Computed values

[r²SCAN] Sc2Mg2Pd3 (No. 166): energy of formation = -0.73 eV/atom
[r²SCAN with spin–orbit coupling] Bi4GeS7 (Cm) (remark: The undoped crystal's own electrons and holes change the coefficient by 10 μV/K or more up to 10¹⁹ per cm³ at 600 K and up to 10²⁰ at 900 K, and the second set's often at heavier doping and lower temperature too. Those values, of which some even have their sign reversed, hang on the gap, and on giving electrons and holes the same relaxation time. r2SCAN usually makes a gap too narrow. HSE06 gives these bands a gap of 0.56 eV): undoped conductivity over relaxation time (best conducting, 300 K) = 0.0063 ×10¹⁸ per Ω m s, undoped conductivity over relaxation time (best conducting, 600 K) = 0.44 ×10¹⁸ per Ω m s, undoped conductivity over relaxation time (best conducting, 900 K) = 2.1 ×10¹⁸ per Ω m s, undoped conductivity over relaxation time (second, 300 K) = 0.0044 ×10¹⁸ per Ω m s, undoped conductivity over relaxation time (second, 600 K) = 0.29 ×10¹⁸ per Ω m s, undoped conductivity over relaxation time (second, 900 K) = 1.3 ×10¹⁸ per Ω m s
[OFR2] TiCoSi (P-62m), Au substituting for Si (next to 6 Co and 3 Ti), 11.1% Au (remark: doubtful: the average over energy may be far from the value at the Fermi level itself, and can even change the other way): density of states within about 0.4 eV of the Fermi level = 0.718 states/eV per atom
[HSE06 with spin–orbit coupling] C6H4CdN4S2 (No. 11), valence-band holes: highest power factor over relaxation time (300 K) = 13 ×10¹⁰ W/(m K² s), highest power factor over relaxation time (600 K) = 19 ×10¹⁰ W/(m K² s), highest power factor over relaxation time (900 K) = 20 ×10¹⁰ W/(m K² s)
[r²SCAN+rVV10] SmDyBr3 (No. 12) (remark: 4f levels left out): energy above hull = 0.0 meV/atom, density = 6.11 g/cm³
[r²SCAN] Zr3Bi2Te (No. 63): elastic constant (C11) = 146 GPa, elastic constant (C12) = 50.0 GPa, elastic constant (C13) = 65.0 GPa, elastic constant (C22) = 179 GPa, elastic constant (C23) = 39.5 GPa, elastic constant (C33) = 200 GPa
[r²SCAN] Li2Cu2TeO6(110) (No. 12), outermost layer O, subsurface Cu: empty surface states below conduction bottom = 0.40 eV, tensile surface stress averaged over directions = -0.3 N/m
[GGA-PBEsol] Ti3Mo (No. 38): energy of formation = -0.02 eV/atom